Calculated properties

At the LC-ωPBE level, Sc$_{3}$In$_{2}$GaN$_{6}$ (No. 156) shows a theoretical E$_{g}$ (direct) of 7.299 eV.

According to r2SCAN with HSE06 band edges, a Cl substitutional on Se in ternary skutterudite Rh$_{2}$Ge$_{3}$Se$_{3}$ (Wyckoff position 18f (0.02, 0.19, 0.33), at the chemical potential limit most favorable to the defect) has a midgap formation energy of 1.22 eV.

At the r2SCAN+rVV10 level, C$_{12}$H$_{10}$Br$_{4}$ (No. 2) shows a 2p orbital population per C atom (occupied states) of 3.1, a 1s orbital population per H atom (occupied states) of 0.7, a centroid of the occupied H 1s PDOS (E$_{VBM}$ = 0) of -5.25 eV, a 4p orbital population per Br atom (occupied states) of 5.1 and a centroid of the occupied Br 4p PDOS (E$_{VBM}$ = 0) of -1.88 eV.

According to DFT (r2SCAN), Pd$_{6}$AgBi (No. 123) has a formation enthalpy of -0.16 eV atom⁻¹.

When HfSiO4 (I41/amd) is measured, the density is 7 g/cm³ (tetragonal, 298 K). When HfSiO4 (amorphous) is measured, the band gap is 6.0 eV. According to PBE0, hafnon (HfSiO$_{4}$) has a theoretical smallest direct band-gap energy E$_{g}$,dir of 8.40 eV, a theoretical band gap in the presence of spin-orbit coupling of 8.02 eV, a density of 6.94 g/cm^3 and a formation energy with respect to competing phases of -24 meV atom⁻¹.

According to DFT (r2SCAN), stannite-type Cu$_{2}$MnSnSe$_{4}$ has a main component V$_{zz}$ of the EFG tensor at Cu of -0.71 ×10²¹ V/m², an asymmetry parameter η of the Cu EFG tensor of 0.01, an absolute value of the nuclear quadrupole coupling constant of copper of 3.78 MHz, a highest nuclear quadrupole resonance frequency of copper of 1.89 MHz, a main component V$_{zz}$ of the EFG tensor at Mn of 0.48 ×10²¹ V/m² and an asymmetry parameter η of the Mn EFG tensor of 0.03.

At the r2SCAN shifted to the HSE06 gap level, Ti(CO$_{3}$)$_{2}$ (No. 14) shows an optical absorption edge at 1 μm⁻¹ (direct transitions only) of 3.98 eV, a theoretical absorption edge offset above E$_{g}$ of 0.44 eV, an optical absorption edge at 10 μm⁻¹ (direct transitions only) of 4.34 eV, a linear absorption coefficient (direct transitions, 589 nm) of 0.00 per μm and an ideal solar cell efficiency η (thickness L = 0.5 μm, direct absorption) of 0.3 %.

At the r2SCAN+rVV10 level, Mo(110) grown on AlTaO$_{4}$(010) (remark: this method failed a lab check: work of separation) shows a work of separation of 1.72 J/m².

At the r2SCAN+U level, MgInVO$_{4}$ (No. 91) shows a phonon free energy at 50 K of 69 meV atom⁻¹, a phonon free energy at 100 K of 68 meV atom⁻¹, a phonon free energy at 200 K of 61 meV atom⁻¹, a phonon free energy at 298 K of 47 meV atom⁻¹, a phonon free energy at 600 K of -32 meV atom⁻¹ and a phonon free energy at 1000 K of -192 meV atom⁻¹.

According to DFT (PBEsol), neutral In on the Al site (site 1 of 2) in Y$_{2}$In$_{3}$Al$_{3}$N$_{8}$ (No. 81) (supercell of 32 atoms) has a theoretical max. energy gap near E$_{F}$ of 1.013 eV and a theoretical HOMO-LUMO energy gap ΔE$_{HL}$ of 1.013 eV.

According to DFT (r2SCAN), the (110) facet of TiPd$_{3}$Al (No. 63) (top layer Pd, then Al) has an E$_{surf}$ of 1.66 J/m².

At the r2SCAN+U+rVV10 level, CaFe$_{2}$I$_{8}$ (No. 12) shows a Néel temperature of 45 K, a molecular-field ordering temperature of 77 K, a Weiss temperature of -116 K, a total magnon bandwidth W$_{mag}$ of 9.4 meV, a speed of the fastest magnons of 5.1 km/s and a minimum spin-wave velocity of 2.2 km/s.

According to r2SCAN+rVV10 shifted to the HSE06 gap, CsPr2Ag3Te5 (Cmcm) has a n$_{∞}$ of 2.92, a high-frequency dielectric constant ε$_{∞}$ of 8.55, a real refractive index (589 nm) of 3.73, a birefringence in the long-wavelength limit of 0.180, a double refraction for 589 nm light of 0.236 and an optical absorption edge at 1 μm⁻¹ (direct transitions only) of 2.03 eV.

At the DFT (r2SCAN) level, Sr$_{2}$CaPd$_{4}$Sn$_{3}$ (No. 115) shows a DOS at the Fermi level (SOC included) of 0.56 per eV per atom.

According to DFT (r2SCAN), LaOs$_{2}$Si$_{2}$ (No. 139) has a DOS at the Fermi level (SOC included) of 0.45 per eV per atom and an atomization energy per atom with SOC of 6.49 eV atom⁻¹.

At the r2SCAN+rVV10 level, C15H11AsOS2 (Cc) shows a CBM effective mass of 2.40 m_0.

According to r2SCAN+rVV10 with HSE06 band edges, TaSe$_{2}$/single-layer BiOI (remark: this method failed a lab check: a barrier's change between two contacts, against spectra) has a barrier height Φ$_{Bp}$ of 1.32 eV.

According to r2SCAN+rVV10, Ca$_{2}$RhAl (No. 160) has a main component V$_{zz}$ of the EFG tensor at Al of 3.48 ×10²¹ V/m², an asymmetry parameter η of the Al EFG tensor of 0.00, an absolute value of the nuclear quadrupole coupling constant of aluminum of 12.3 MHz and a highest nuclear quadrupole resonance frequency of aluminum of 3.70 MHz.

According to r2SCAN+U+rVV10, MnAl2I2Br6 (C2/m) has a largest sphere-integrated spin magnetic moment of 4.57 μ_B.

At the DFT (PBEsol) level, LuGaSe2 (R-3m) shows a frequency of the lowest Γ-point optical mode (negative values denote imaginary frequencies) of 66.00 cm⁻¹.

At the DFT (r2SCAN) level, Rb$_{4}$Hf$_{5}$O$_{12}$ (No. 164) shows a ΔE(VB1–VB2) of 0.07 eV.

According to DFT (r2SCAN), PtNi$_{6}$Cu (No. 123) has a transverse elastic wave velocity in the polycrystal of 2.937 km/s and a θ$_{D}$ from elastic constants of 435.4 K.

At the DFT (r2SCAN) level, SnSbF5 (Cc) (remark: signs depend on the cell's orientation) shows a piezoelectric stress coefficient e$_{11}$ of 2.02 C/m2, a piezoelectric stress coefficient e$_{12}$ of -0.22 C/m2, a piezoelectric stress coefficient e$_{13}$ of 0.80 C/m2, a piezoelectric stress coefficient e$_{15}$ of 1.12 C/m2, a piezoelectric stress coefficient e$_{24}$ of -0.37 C/m2 and a piezoelectric stress coefficient e$_{26}$ of 0.12 C/m2.

According to r2SCAN+rVV10 shifted to the HSE06 gap, TlCuTcBr$_{6}$ (No. 149) has a n$_{∞}$ of 2.58, a high-frequency dielectric constant ε$_{∞}$ of 6.63, a real refractive index (589 nm) of 2.53, a birefringence in the long-wavelength limit of 0.244, a double refraction for 589 nm light of 0.225 and an optical absorption edge at 1 μm⁻¹ (direct transitions only) of 1.21 eV.